[DFT-PBEsol] lead tetrafluoride (No. 141): unit cell volume = 269.8 Å³, number of formula units Z = 4, volume per atom = 13.49 Å³